DFT results

[rev-vdW-DF2] MoSSe (P63mc): unit-cell volume = 116.7 Å³, number of formula units Z = 2, volume per atom = 19.45 Å³
[PET-OMat-S+D3(BJ) (machine-learned potential)] rhombohedral V₂CaBa₂O₈ (R-3m, rhombohedral): unit-cell volume (hexagonal axes) = 600.3 Å³, number of atoms in the cell = 39
[PET-MAD-S 1.6+D3(BJ) (machine-learned potential)] monoclinic CoLaN₃ (C2/m, monoclinic): unit cell volume = 300.9 Å³, number of formula units Z = 4
[rev-vdW-DF2] Ti2RuZn (P4/mmm): unit cell volume = 59.14 Å³, number of atoms in the cell = 4
[DFT-PBEsol] tetragonal TiAg₂MgS₄ (I-4, tetragonal): cell volume = 351.2 Å³, number of formula units Z = 2
[PET-OMat-S (machine-learned potential)] orthorhombic MoTi₃Si₄ (Pmmm, orthorhombic): cell volume (8 atoms) = 117.1 Å³, volume per atom = 14.64 Å³
[DFT-PBE] GaIn2BSb4 (Pm): volume of the unit cell (Z = 1) = 238.7 Å³, volume per atom = 29.84 Å³
[r2SCAN+D3(BJ)] TaW3Se7Te (P3m1): unit cell volume (Z = 1) = 257.1 Å³
[DFT (r2SCAN)] tetragonal Cr₄B (P-4m2, tetragonal): cell volume = 878.4 Å³, number of formula units Z = 16
[DFT (r2SCAN)] PaNbO5 (Pbcm): conventional cell volume = 402.9 Å³, number of formula units Z = 4, volume per atom = 14.39 Å³
[DFT-PBEsol] monoclinic BaAuNaSe₂ (P2/c, monoclinic): cell volume V = 290.1 Å³, number of formula units Z = 2, volume per atom = 29.01 Å³
[r2SCAN+U] hexagonal rubidium hexafluoromanganate(IV): volume of the unit cell = 290.3 Å³, number of formula units Z = 2